Calculated properties

C$_{7}$H$_{11}$N$_{3}$O$_{5}$ in P2$_{1}$, no. 4 | r2SCAN+rVV10 | elastic constant (C11) 22.8 GPa | elastic constant (C12) 10.3 GPa | elastic constant (C13) 14.1 GPa | elastic constant (C22) 20.8 GPa | elastic constant (C23) 15.8 GPa | elastic constant (C33) 43.3 GPa
Re3N in P-6m2 | r²SCAN | unscreened plasma energy of free electrons 6.25 eV | least unscreened plasma energy over polarisations 5.71 eV | sunlight absorbed by an opaque piece 45 % | daylight through a 10 nm film 21 % | width of hyperbolic range 0.00 eV | mean interband ε2 from 800 to 2500 nm 19
ferroelectric lithium niobate in R3c, no. 161, Ce at the Li position ($\mathrm{Ce_{Li}}$) | HSE06 (remark: further charges may be stable) | emission width at 300 K (hole capture at charge +2) 0.65 eV
SnZnCo$_{2}$ in Fm$\bar{3}$m, no. 225, +1.6% (110) biaxial strain | HSE06 | theoretical band gap 0.00 eV
MoPt12Ga3 in P4/mmm | r²SCAN | electrons per atom (filled shells, Ga 4p) 2.1 | band centre from the Fermi level (filled shells, Ga 4p) -5.04 eV
In$_{2}$Ir$_{2}$Ba in I4/mmm, no. 139 | r²SCAN | interband ε2 (0.5 eV) 54 | interband ε2 (0.75 eV) 23 | interband ε2 (1 eV) 13 | interband ε2 (1.25 eV) 17 | interband ε2 (1.5 eV) 18 | interband ε2 (2 eV) 20
P63/mmc Nb2GaC(0001) on Pnma LaRhO3(110) | r2SCAN+rVV10 | shortest distance across 2.10 Å | interface dipole 0.622 eV
YH$_{2}$Cl in R$\bar{3}$m, no. 166 | r2SCAN+rVV10 | electron mass (in the ab plane) 0.84 m_e | electron mass (along c) 2.0 m_e
BaY2Cl8 in C2/c | r2SCAN+rVV10 | theoretical band gap 5.05 eV
C$_{4}$H$_{2}$O$_{2}$N$_{4}$Se$_{9}$ in C2, no. 5 | G0W0 with the Bethe-Salpeter equation (from r2SCAN) | energy of the lowest direct exciton by G0W0 and the Bethe-Salpeter equation 2.71 eV | theoretical binding energy of the exciton that the optical gap counts 0.40 eV | binding energy of the lowest singlet exciton on G0W0's levels 0.40 eV
Sn$_{2}$ZrHf$_{3}$C$_{2}$ in P3m1, no. 156 | r²SCAN | elastic constant (C11) 254 GPa | elastic constant (C12) 65.5 GPa | elastic constant (C13) 102 GPa | elastic constant (C33) 260 GPa | elastic constant (C44) 101 GPa | elastic constant (C14) -0.6 GPa
Ga$_{4}$Pt$_{13}$Y$_{6}$ in Im$\bar{3}$m, no. 229 | r²SCAN | elastic constant (C11) 212 GPa | elastic constant (C12) 132 GPa | elastic constant (C44) 76.5 GPa